Computed values

formula & symmetry & theory & remark & result \\
\hline
sodium manganese oxide (NaMn2O3) & P-31m, no. 162 & r2SCAN+U & - & formation enthalpy -1.91 eV/atom \\
Pt2Te3 (0001) (R-3m) on germanium monosulfide (001) (Pnma) & - & r2SCAN+rVV10 & this method failed a lab check: work of separation & work of separation 0.29 J/m2 \\
InSbS3 & Pnma & r2SCAN and r2SCAN+rVV10 & - & largest ωLO among the polar modes 324 cm-1 \\
rhodochrosite (MnCO3) & R-3c, no. 167 & r2SCAN+U & - & mean local plus induced spin moment per Mn atom 5 μ_B \\